Computed values

formula	symmetry	system	theory	remark	result	expt.
TiNbMoN₃	Imm2	-	GGA-PBE	-	density of states within about 0.2 eV of the Fermi level 0.504 states/eV per atom	-
KNi2Se2	I4/mmm	-	r2SCAN+rVV10	-	density 5.30 g/cm³; energy above competing phases 29 meV/atom; cohesive energy 3.86 eV/atom; states at Fermi level 0.51 per eV per atom	-
TiWAl₂	P4/mmm	on the lattice of TiCuAl2	GGA-PBEsol	-	lowest optical phonon at the zone centre (negative if imaginary) 164.7 cm⁻¹	-
rock-salt niobium carbide	-	-	GGA-PBEsol	without LO-TO splitting	highest zone-center phonon 540 cm-1	zone-centre TO phonon = 17 THz, or 567 cm⁻¹ (zone-centre optical mode, TO and LO not distinguished)
rock-salt CsF	Fm-3m	-	GGA-PBE	-	Poisson's ratio (Hill average) 0.302; longitudinal speed of sound in a polycrystal 2.756 km/s; transverse speed of sound in a polycrystal 1.468 km/s; elastic Debye temperature 159.9 K	Poisson's ratio = 0.323 (NaCl structure, polycrystal, 298 K, Voigt-Reuss-Hill average of single-crystal constants, from single-crystal elastic constants), Debye temperature = 245 K
MgPd₂Sn	Fm-3m	wavelength: 633, thickness: 10	GGA-PBEsol	-	contrast of the reflectance between polarisations at 633 nm 0 points	-
La₂PtSn₆	Cmmm	-	r2SCAN meta-GGA	-	formation energy -0.7 eV/atom	-
LiOH	P4/nmm	-	rev-vdW-DF2	-	formation energy -1.6 eV/atom	formation enthalpy = -487.23 kJ/mol (298 K)
CrB-type niobium monoboride	-	+1.12% shear strain between [010] and [001]	GGA-PBE	-	theoretical band gap 0.0 eV	unstrained NbB (B_f, Cmcm): band gap = 0 eV (a metal, no gap)
indium(I) chloride (InCl)	Cmcm	-	PET-OMAD-S (machine-learned potential)	-	shear modulus (Hill average) 7.90 GPa; Young's modulus (Hill average) 21.12 GPa; Poisson's ratio (Hill average) 0.337; longitudinal speed of sound in a polycrystal 2.670 km/s; transverse speed of sound in a polycrystal 1.324 km/s; elastic Debye temperature 146.2 K	-
cadmium phosphorus triselenide (Cd₂P₂Se₆)	R-3	-	HSE06+D3	-	volume 23 Å³/atom	-
BaTl₂In₂	I4/mmm	element: Ba	PBEsol, harmonic	-	lowest optical phonon at Γ (negative if imaginary) by PBEsol 25 cm⁻¹; highest phonon at Γ without the LO shift by PBEsol 157 cm⁻¹; lowest phonon among the waves that double the cell (negative if imaginary) by PBEsol 22 cm⁻¹; most imaginary phonon (negative, or 0 if there is none) by PBEsol 0 cm⁻¹; top of the phonon spectrum by PBEsol 163 cm⁻¹; mean phonon frequency by PBEsol 73 cm⁻¹	-